Calculated properties

| Crystal | Symmetry | Theory | Result |
|---|---|---|---|
| ZrSi3O8 | C2 | CHGNet 0.3.0+D3(BJ) (machine-learned potential) | unit cell volume (Z = 2) 399.6 Å³ |
| GaAlTe3 | Pcca, no. 54 | r2SCAN+rVV10 | unit-cell volume (Z = 4) 663.6 Å³ |
| antifluorite Ir2P | - | MACE-MPA-0 (machine-learned potential) | cell volume V (Z = 4) 170.9 Å³ |
| Ca2HgF6 | Immm | PET-MAD-S 1.6 (machine-learned potential) | unit cell volume (Z = 2) 247.9 Å³ |